DFT results

## AlN in Fm-3m, H(i) center, growth conditions most conducive to defect formation
r²SCAN with HSE06 band edges results
E_f(q = +1, EF = E_VBM): 1.02 eV
E_f(q = 0, EF = E_VBM): 5.80 eV
E_f(q = -1, EF = E_VBM): 9.27 eV